{"formula": "Ca3SnO", "sg": "R-3m", "case": "temperature: 300", "xc": "self-consistent phonons (a learned potential corrected by r2SCAN, on DFT's structure as the potential relaxed it when warm)", "vibrational free energy F_vib at T = 300 K (SCPH, r²SCAN-corrected ML potential) [meV per atom]": -11.0, "S_vib (300 K, SCPH, r2SCAN-corrected MLIP) [J/(mol K)]": 152.5, "minimum T with no imaginary phonon modes (SCPH + r²SCAN-corrected MLIP) [K]": 0.0}
{"formula": "CsGa2OF5", "sg": "I41md", "case": "temperature: 300", "xc": "self-consistent phonons (a learned potential corrected by r2SCAN, on DFT's structure as the potential relaxed it when warm)", "vibrational free energy F_vib at T = 300 K (SCPH, r²SCAN-corrected ML potential) [meV per atom]": 13.7, "S_vib (300 K, SCPH, r2SCAN-corrected MLIP) [J/(mol K)]": 226.8, "minimum T with no imaginary phonon modes (SCPH + r²SCAN-corrected MLIP) [K]": 0.0}
{"formula": "ordered Ga0.5Al1.5O3", "sg": "R3", "case": "temperature: 300", "xc": "self-consistent phonons (a learned potential corrected by r2SCAN, on DFT's structure as the potential relaxed it when warm)", "vibrational free energy F_vib at T = 300 K (SCPH, r²SCAN-corrected ML potential) [meV per atom]": 74.6, "S_vib (300 K, SCPH, r2SCAN-corrected MLIP) [J/(mol K)]": 58.5, "minimum T with no imaginary phonon modes (SCPH + r²SCAN-corrected MLIP) [K]": 0.0}